Computed values

formula; symmetry; experimental value; theory; remark; result
FeGdSi; P4/nmm; saturation moment per atom 2.37 μB (PbFCl type); DFT (r2SCAN); -; "largest local moment 7.20 μB; magnetization 1.67 T"
Rh2Mn2MgP4; P21/m; -; DFT (r2SCAN); -; "largest local moment 3.61 μB; magnetization 0.00 T; magnitude of the spin polarization at the Fermi level 0.00 %; min(E_non-FM) − EFM -81 meV per magnetic atom"
Ta2AlGd2RbO10; P21/c; -; r2SCAN+rVV10; -; "largest local moment 6.86 μB; magnetization 0.00 T; min(E_non-FM) − EFM -2 meV per magnetic atom"
TiWS4; Cm; -; r2SCAN+rVV10; the magnetic order is undecided; "largest local moment 0.25 μB; magnetization 0.00 T; magnitude of the spin polarization at the Fermi level 0.00 %; min(E_non-FM) − EFM -1 meV per magnetic atom"
WGa16Bi7S32; I4; -; DFT (r2SCAN); the magnetic order is undecided; "largest local moment 1.78 μB; magnetization 0.03 T; min(E_non-FM) − EFM 0.0 meV per magnetic atom"